Calculated properties

Calculations on hcp Re (P63/mmc) with rev-vdW-DF2 yield a unit cell volume of 29.56 Å³, a number of atoms in the cell of 2 and a volume per atom of 14.78 Å³.